Calculated properties

Q: What does an independent-particle absorption spectrum with spin-orbit coupling (r2SCAN, with G0W0's shift) give for Cd2TeSe [P-4m2] (gap: G0W0, wavelength: 589, thickness: 500)?
A: The calculated height of the onset of absorption above the band gap with spin-orbit coupling is 0.09 eV, the refractive index at 589 nm with spin-orbit coupling is 2.73 and the birefringence at 589 nm with spin-orbit coupling is 0.029.